Computed values

1. Ca2Ga2GeO7 [P21]: DFT (r2SCAN) electron occupation of the 4s subshell per gallium atom 0.5, centre of gravity of the occupied Ga 4s states with respect to the top of the valence band -5.12 eV, electron occupation of the 4p subshell per gallium atom 0.8, centre of gravity of the occupied Ga 4p states with respect to the top of the valence band -2.96 eV, electron occupation of the 4s subshell per germanium atom 0.6, centre of gravity of the occupied Ge 4s states with respect to the top of the valence band -6.69 eV
2. Sc4IrGe8 [Pmm2]: DFT (r2SCAN) electron occupation of the 4p subshell per germanium atom 2.8, occupied Ge 4p band centre relative to EF -3.39 eV
3. LaNiPuO6 [P-31c]: r2SCAN+U electron occupation of the 6d subshell per plutonium atom 1.6, centre of gravity of the occupied Pu 6d states with respect to the top of the valence band -3.87 eV, electron occupation of the 5f subshell per plutonium atom 4.7, centre of gravity of the occupied Pu 5f states with respect to the top of the valence band -2.18 eV, electron occupation of the 2p subshell per oxygen atom 4.6, centre of gravity of the occupied O 2p states with respect to the top of the valence band -2.47 eV
4. Fr2TlNbO4 [I-4]: DFT (r2SCAN) electron occupation of the 2p subshell per oxygen atom 4.9, centre of gravity of the occupied O 2p states with respect to the top of the valence band -1.81 eV
5. CuCoHfS4 [Imma]: DFT (r2SCAN) electron occupation of the 3d subshell per copper atom 9.7, centre of gravity of the occupied Cu 3d states with respect to the top of the valence band -2.12 eV, electron occupation of the 3d subshell per cobalt atom 7.6, centre of gravity of the occupied Co 3d states with respect to the top of the valence band -2.01 eV, electron occupation of the 5d subshell per hafnium atom 2.6, electron occupation of the 3p subshell per sulfur atom 4.7
6. Sc2Te3 [R-3c]: r2SCAN+rVV10 electron occupation of the 3d subshell per scandium atom 1.7, centre of gravity of the occupied Sc 3d states with respect to the top of the valence band -2.59 eV, electron occupation of the 5s subshell per tellurium atom 1.8, centre of gravity of the occupied Te 5s states with respect to the top of the valence band -11.02 eV, electron occupation of the 5p subshell per tellurium atom 4.7, centre of gravity of the occupied Te 5p states with respect to the top of the valence band -2.60 eV
7. La4RhAu3 [Pmm2]: DFT (r2SCAN) electron occupation of the 5d subshell per lanthanum atom 2.2, occupied La 5d band centre relative to EF -2.23 eV, electron occupation of the 4f subshell per lanthanum atom 0.2, occupied La 4f band centre relative to EF -2.18 eV, electron occupation of the 4d subshell per rhodium atom 8.4, occupied Rh 4d band centre relative to EF -2.37 eV
8. Zr3Ir2CuZnGa2 [Amm2]: DFT (r2SCAN) electron occupation of the 3d subshell per zinc atom 9.9, occupied Zn 3d band centre relative to EF -7.23 eV, electron occupation of the 4s subshell per gallium atom 1.2, occupied Ga 4s band centre relative to EF -6.90 eV, electron occupation of the 4p subshell per gallium atom 2.5, occupied Ga 4p band centre relative to EF -3.10 eV
9. La2SnS5 [Pbam]: DFT (r2SCAN) electron occupation of the 5d subshell per lanthanum atom 1.7, electron occupation of the 4f subshell per lanthanum atom 0.2, centre of gravity of the occupied La 4f states with respect to the top of the valence band -2.00 eV, electron occupation of the 5s subshell per tin atom 1.2, centre of gravity of the occupied Sn 5s states with respect to the top of the valence band -8.11 eV, electron occupation of the 5p subshell per tin atom 1.9
10. SrSc2Ni9 [R-3m]: DFT (r2SCAN) electron occupation of the 3d subshell per scandium atom 1.9, occupied Sc 3d band centre relative to EF -2.38 eV, electron occupation of the 3d subshell per nickel atom 8.9, occupied Ni 3d band centre relative to EF -1.96 eV
11. Y3Ni4P4 [Immm]: DFT (r2SCAN) electron occupation of the 4d subshell per yttrium atom 2.3, occupied Y 4d band centre relative to EF -3.15 eV, electron occupation of the 3d subshell per nickel atom 8.9, occupied Ni 3d band centre relative to EF -2.29 eV, electron occupation of the 3p subshell per phosphorus atom 3.8, occupied P 3p band centre relative to EF -4.54 eV
12. CsTh2(PO4)3 [C2/c]: DFT (r2SCAN) electron occupation of the 3p subshell per phosphorus atom 1.0, centre of gravity of the occupied P 3p states with respect to the top of the valence band -4.88 eV, electron occupation of the 2p subshell per oxygen atom 4.9, centre of gravity of the occupied O 2p states with respect to the top of the valence band -2.54 eV
13. Mn2AsTe [P-6m2]: DFT (r2SCAN) electron occupation of the 5s subshell per tellurium atom 1.8, occupied Te 5s band centre relative to EF -11.88 eV, electron occupation of the 5p subshell per tellurium atom 4.8, occupied Te 5p band centre relative to EF -3.54 eV
14. Ba2PdCl6 [P21/c]: r2SCAN+rVV10 electron occupation of the 5p subshell per barium atom 6.0, centre of gravity of the occupied Ba 5p states with respect to the top of the valence band -11.04 eV, electron occupation of the 4d subshell per palladium atom 8.8, centre of gravity of the occupied Pd 4d states with respect to the top of the valence band -1.66 eV, electron occupation of the 3p subshell per chlorine atom 5.6, centre of gravity of the occupied Cl 3p states with respect to the top of the valence band -2.01 eV
15. Nb2RhS6 [C2/m]: r2SCAN+rVV10 electron occupation of the 4d subshell per rhodium atom 7.9, occupied Rh 4d band centre relative to EF -2.26 eV, electron occupation of the 4d subshell per niobium atom 3.9, electron occupation of the 3p subshell per sulfur atom 4.3, occupied S 3p band centre relative to EF -3.02 eV
16. BaAgGa [P213]: DFT (r2SCAN) electron occupation of the 4p subshell per gallium atom 2.9, occupied Ga 4p band centre relative to EF -1.59 eV